Zr4AuC2Sb (P-6m2) by DFT (r2SCAN) => bulk modulus 147 GPa